Simulation summary

1. rhombohedral Zn3AgCa4 (R-3m): r2SCAN absorption cross section per unit volume of a small sphere in water from 400 to 700 nm 37 μm²/μm³, absorption cross section per unit volume of a small sphere in water from 700 to 1350 nm 4.7 μm²/μm³
2. tetragonal Fe3V2Ti (P4/mmm): r2SCAN absorption cross section per unit volume of a small sphere in water from 400 to 700 nm 11 μm²/μm³, absorption cross section per unit volume of a small sphere in water from 700 to 1350 nm 5.7 μm²/μm³
3. monoclinic ZnPtPd (Cm): r2SCAN absorption cross section per unit volume of a small sphere in water from 400 to 700 nm 19 μm²/μm³, absorption cross section per unit volume of a small sphere in water from 700 to 1350 nm 4.3 μm²/μm³
4. rhombohedral AlPt6Ca2B (R-3m): r2SCAN absorption cross section per unit volume of a small sphere in water from 400 to 700 nm 15 μm²/μm³, absorption cross section per unit volume of a small sphere in water from 700 to 1350 nm 5.2 μm²/μm³
5. orthorhombic In2IrY (Cmcm): r2SCAN absorption cross section per unit volume of a small sphere in water from 400 to 700 nm 14 μm²/μm³, absorption cross section per unit volume of a small sphere in water from 700 to 1350 nm 6.4 μm²/μm³
6. tetragonal AuMoTi2 (P4/mmm): r2SCAN absorption cross section per unit volume of a small sphere in water from 400 to 700 nm 10 μm²/μm³, absorption cross section per unit volume of a small sphere in water from 700 to 1350 nm 4.8 μm²/μm³
7. hexagonal Cu9Mn3Sm2P7 (P-6): r2SCAN absorption cross section per unit volume of a small sphere in water from 400 to 700 nm 12 μm²/μm³, absorption cross section per unit volume of a small sphere in water from 700 to 1350 nm 3.3 μm²/μm³
8. Ba5PbI4 (I4/m): r2SCAN+rVV10 absorption cross section per unit volume of a small sphere in water from 400 to 700 nm 25 μm²/μm³, absorption cross section per unit volume of a small sphere in water from 700 to 1350 nm 16 μm²/μm³
9. cubic AlCr4V (F-43m): r2SCAN absorption cross section per unit volume of a small sphere in water from 400 to 700 nm 8.4 μm²/μm³, absorption cross section per unit volume of a small sphere in water from 700 to 1350 nm 2.2 μm²/μm³
10. tetragonal Pt2RhY (P4/mmm): r2SCAN absorption cross section per unit volume of a small sphere in water from 400 to 700 nm 14 μm²/μm³, absorption cross section per unit volume of a small sphere in water from 700 to 1350 nm 4.6 μm²/μm³
11. rhombohedral TiSbS2 (R-3m): r2SCAN absorption cross section per unit volume of a small sphere in water from 400 to 700 nm 25 μm²/μm³, absorption cross section per unit volume of a small sphere in water from 700 to 1350 nm 7.2 μm²/μm³
12. monoclinic TaMnMg2N4 (P2/m): r2SCAN absorption cross section per unit volume of a small sphere in water from 400 to 700 nm 6.6 μm²/μm³, absorption cross section per unit volume of a small sphere in water from 700 to 1350 nm 4.0 μm²/μm³
13. orthorhombic VThB4 (Cmmm): r2SCAN absorption cross section per unit volume of a small sphere in water from 400 to 700 nm 11 μm²/μm³, absorption cross section per unit volume of a small sphere in water from 700 to 1350 nm 4.8 μm²/μm³
14. tetragonal Rh2NiCo (P4/mmm): r2SCAN absorption cross section per unit volume of a small sphere in water from 400 to 700 nm 10 μm²/μm³, absorption cross section per unit volume of a small sphere in water from 700 to 1350 nm 3.1 μm²/μm³
15. hexagonal Sn3Zn6Sc2 (P-62m): r2SCAN absorption cross section per unit volume of a small sphere in water from 400 to 700 nm 9.2 μm²/μm³, absorption cross section per unit volume of a small sphere in water from 700 to 1350 nm 2.1 μm²/μm³
16. monoclinic AlCuPt (C2/m): r2SCAN absorption cross section per unit volume of a small sphere in water from 400 to 700 nm 22 μm²/μm³, absorption cross section per unit volume of a small sphere in water from 700 to 1350 nm 4.1 μm²/μm³